Computed values

RuPd5 (P-62m) (+1.5% uniaxial strain along [11-20]) was studied in r²SCAN, where its lowest optical phonon at the zone centre (negative if imaginary) equals 90.62 cm⁻¹.